Calculations on Au$_{12}$Zn$_3$In in P4/mmm, no. 123 with r²SCAN yield a mean Bader charge on gold atoms of -0.25 e, a mean Bader charge on zinc atoms of 0.70 e and a mean Bader charge on indium atoms of 0.91 e.